Simulation summary

Crystal & Symmetry & Method & Result \\
\hline
Cu3NbTe2S2 & Cmm2 & r2SCAN & √⟨u²⟩ per Cartesian component for Cu at 0 K 0.050 Å; √⟨u²⟩ per Cartesian component for Nb at 0 K 0.035 Å; √⟨u²⟩ per Cartesian component for Te at 0 K 0.039 Å; √⟨u²⟩ per Cartesian component for S at 0 K 0.051 Å \\
ordered Mg$_{0.25}$Cd$_{0.75}$Te & P-43m & r2SCAN+rVV10 & √⟨u²⟩ per Cartesian component for Mg at 0 K 0.064 Å; √⟨u²⟩ per Cartesian component for Cd at 0 K 0.049 Å; √⟨u²⟩ per Cartesian component for Te at 0 K 0.043 Å \\
YAgGe & F-43m & r2SCAN & √⟨u²⟩ per Cartesian component for Y at 0 K 0.042 Å; √⟨u²⟩ per Cartesian component for Ag at 0 K 0.042 Å; √⟨u²⟩ per Cartesian component for Ge at 0 K 0.042 Å \\